With HSE06, we obtain for Ca4Mn3O10Ti [P1, No. 1] a calculated bandgap Eg for a single spin orientation of 2.80 eV.

Calculations on valence-band holes in Bi2O4Zn [C2/m, No. 12] with r2SCAN+SOC yield a Seebeck coefficient α for a doping density of 1e+18/cm³ at 600 K of 611 μV K⁻¹, a Seebeck coefficient α for a doping density of 1e+19/cm³ at 600 K of 414 μV K⁻¹, a Seebeck coefficient α for a doping density of 1e+20/cm³ at 600 K of 228 μV K⁻¹ and a Seebeck coefficient α for a doping density of 1e+21/cm³ at 600 K of 114 μV K⁻¹.

Calculations on CrF3·3H2O [R3m, No. 160] with r2SCAN+U+rVV10 yield a formation energy from the elements of -1.71 eV per atom.

Calculations on a Cd-on-Al substitution (3-fold site) in Al2C5Hf2Si2 [R3m, No. 160] (1/8 substitution) with HISS yield a N(E) within ~0.4 eV of EF of 0.102 states/eV per atom.

Calculations on As3Sc8SeTe4 [R-3m, No. 166] with r²SCAN yield a 3d-projected local density of states at the Fermi level per eV per scandium atom of 0.79, a 4s-projected local density of states at the Fermi level per eV per arsenic atom of 0.005, a 4p-projected local density of states at the Fermi level per eV per arsenic atom of 0.043, a 5s-projected local density of states at the Fermi level per eV per tellurium atom of 0.004, a 5p-projected local density of states at the Fermi level per eV per tellurium atom of 0.072 and a 4p-projected local density of states at the Fermi level per eV per selenium atom of 0.040.

With r²SCAN, we obtain for Ir2PdZn6 [P-31m, No. 162] an optical absorption per unit volume of a small spherical particle in water between 400 and 700 nm of 21 μm²/μm³ and an optical absorption per unit volume of a small spherical particle in water between 700 and 1350 nm of 6.5 μm²/μm³.

With r2SCAN+rVV10, we obtain for Fe2RbSe3 [Cmcm, No. 63] (at T = 300 K) a wavenumber below which modes carry 50% of the heat in a polycrystal with 100 nm grains of 49 1/cm and a wavenumber below which modes carry 90% of the heat in a polycrystal with 100 nm grains of 205 1/cm.

With HSE06+SOC, we obtain for OSiSr3 [Imma, No. 74] an intrinsic thermopower at 300 K with a scattering rate proportional to the density of states of 183 μV K⁻¹, an intrinsic thermopower at 600 K with a scattering rate proportional to the density of states of -16 μV K⁻¹ and an intrinsic thermopower at 900 K with a scattering rate proportional to the density of states of -52 μV K⁻¹.

With r2SCAN+rVV10, we obtain for MoSe10Ta3V [R3m, No. 160] a magnitude of the Mo quadrupole coupling constant of 4.35 MHz and a highest zero-field quadrupole resonance frequency of the Mo nuclei of 1.31 MHz.

Calculations on Al2GeH2O6 [C2/c, No. 15] with r²SCAN yield a minimum O–H interatomic distance of 0.96 Å, a minimum Ge–O interatomic distance of 1.76 Å and a minimum Al–O interatomic distance of 1.85 Å.

Calculations on HHf2Ir6 [Fm-3m, No. 225] with r²SCAN yield a shear modulus G of 179 GPa and an elastic modulus of 447 GPa.

With r²SCAN, we obtain for BaTe4Tl2 [Cccm, No. 66] a lowest optical-branch frequency at the BZ center (negative for an imaginary mode) of 24.14 1/cm.

Calculations on Lu6O17Si4 [P2/c, No. 13] with r²SCAN yield a bandgap pressure coefficient αP of 27.5 meV/GPa, a calculated volume deformation potential of the band gap aV of -3.58 eV, a calculated rate of change of the minimum vertical gap with the natural logarithm of volume of -3.58 eV and an incompressibility K of 130 GPa.

With r2SCAN+SOC, we obtain for LiS2Sb [C2/c, No. 15] (remark: The undoped crystal's own electrons and holes change the coefficient by 10 μV/K or more up to 10¹⁸ per cm³ at 600 K and up to 10¹⁹ at 900 K, and the second set's often at heavier doping and lower temperature too. Those values hang on the gap, and on giving electrons and holes the same relaxation time. r2SCAN usually makes a gap too narrow. HSE06 gives these bands a gap of 0.92 eV) a Seebeck coefficient α at 600 K without doping of -61 μV K⁻¹ and a Seebeck coefficient α at 900 K without doping of -83 μV K⁻¹.

Calculations on C16H10BrF3N2O [P-1, No. 2] with r2SCAN+rVV10 shifted to the HSE06 gap yield a refractive index at 589 nm for light polarized at 17° to a of 1.60, a RI at 589 nm (vibration direction 42° from b) of 1.73 and a RI at 589 nm (vibration direction 51° from b) of 1.88.

With r²SCAN, we obtain for MgPd4Zn4 [I4/mmm] a cell volume per atom of 14.5 A^3/atom.

Calculations on an As-on-S substitution in GeInS3 [P-31m, No. 162] (in the growth environment that most promotes this defect) with r2SCAN+rVV10 with HSE06 band edges yield a charge-state +3 formation energy (EF at the VB maximum) of -0.56 eV, a charge-state +2 formation energy (EF at the VB maximum) of -0.21 eV, a charge-state +1 formation energy (EF at the VB maximum) of 0.38 eV, a charge-state 0 formation energy (EF at the VB maximum) of 1.36 eV and a charge-state -1 formation energy (EF at the VB maximum) of 2.41 eV.

Calculations on Rb2Bi2Ga2O7 [P-3m1] with r²SCAN yield an electron occupation of the 4s subshell per gallium atom of 0.5, a VBM-referenced center of mass of the occupied Ga 4s partial DOS of -4.87 eV, an electron occupation of the 4p subshell per gallium atom of 0.8, a VBM-referenced center of mass of the occupied Ga 4p partial DOS of -2.65 eV, an electron occupation of the 2p subshell per oxygen atom of 5.0 and a VBM-referenced center of mass of the occupied O 2p partial DOS of -1.37 eV.

With rVV10, we obtain for a 2D slab of As2STe2 [P-1, No. 2] (2L) a cleavage energy Ecl of 0.40 J/m2.

Calculations on Ba35LiO36 [P3m1, No. 156] with r2SCAN0 yield a density ρ of 6.16 g/cm3.

Calculations on Zr6CuZn5 [Immm] with r²SCAN yield a minimum Zr–Cu interatomic distance of 2.85 Å and a minimum Zr–Zn interatomic distance of 2.86 Å.

Calculations on LiPt [P-6m2, No. 187] with r²SCAN yield a shear modulus G of 55.6 GPa, an elastic modulus of 145 GPa, a Poisson's ratio σ of 0.31, a density ρ of 12.3 g/cm3, an incompressibility K of 118 GPa and a Ranganathan–Ostoja-Starzewski anisotropy index of 2.1.

Calculations on BaIn2 [Imma, No. 74] (+1.5% (001) biaxial strain, out-of-plane dimension fixed) with r²SCAN yield an average nearest-neighbor distance ⟨dNN⟩ of 3.206 Å, a minimum distance from Ba to its nearest neighbors of 3.581 Å and a maximum distance from Ba to its first-shell neighbors of 4.441 Å.

Calculations on a Cd-on-Ga substitution (next to 1 Au and 4 Te) in AuGaTe2 [P1, No. 1] (1/8 substitution) with HSE06+D3(BJ) (remark: doubtful: it includes the strain energy of another functional's geometry) yield a ΔE_sub of 0.29 eV.

Calculations on Au4Ca5Pd [P4/mmm, No. 123] with r²SCAN yield an interband contribution to ε2 at 3 eV of 4.9 and an interband contribution to ε2 at 5 eV of 5.4.

With r2SCAN+rVV10, we obtain for WMo3Te2S6 [P-6m2] (at 600 K) (remark: metallic, and in good metals electrons carry most of the heat; the lattice part leaves out scattering by electrons, so may be too high) a phonon thermal conductivity (κph) of 24 W/m·K, an isotopically pure κph of 27 W/m·K, a lattice thermal conductivity κL for 100 nm grains of 14 W/m·K, a lattice thermal diffusivity of 12 mm²/s, a constant-volume heat capacity of 2.03 MJ/(m³ K) and a mode-heat-capacity-weighted average anharmonic linewidth as a percentage of frequency of 0.64.

With HSE06, we obtain for N on O's site in Li4Ta3NbO12 [R3] (site 9b at 0.05 0.34 0.61) a (3+/2+) thermodynamic transition level above the valence band edge of 1.83 eV and a (3+/2+) thermodynamic transition level below the conduction band edge of 3.36 eV.

Calculations on InNi4Tm [F-43m, No. 216] with r²SCAN yield a Vzz(Tm) of 0.00 ×10²¹ V/m², a Vzz(Ni) of -3.63 ×10²¹ V/m², an EFG asymmetry (Ni) of 0.00, a magnitude of the Ni quadrupole coupling constant of 14.2 MHz, a highest zero-field quadrupole resonance frequency of the Ni nuclei of 7.11 MHz and a Vzz(In) of 0.00 ×10²¹ V/m².

With HSE06, we obtain for SnGeSeTe [R3m] a calculated smallest direct gap of 0.573 eV.

Calculations on CuPS3 [P42/mnm] with r2SCAN+SOC (remark: The undoped crystal's own electrons and holes change the coefficient by 10 μV/K or more up to 10¹⁸ per cm³ at 900 K, and the second set's often at heavier doping and lower temperature too. Those values hang on the gap, and on giving electrons and holes the same relaxation time. r2SCAN usually makes a gap too narrow) yield a ni at 900 K of 1.6e+17 cm^-3.

Calculations on AgCa3Pd2 [P4/mmm, No. 123] with PET-OMat-S (machine-learned potential) (remark: without LO-TO splitting) yield an ω_max(Γ) of 216 1/cm.

Calculations on C6H24Br2N4O2 [P21/c] with r2SCAN+rVV10 yield an E above hull of 80 meV per atom, a cohesive energy per atom of 3.83 eV per atom and a density ρ of 1.74 g/cm3.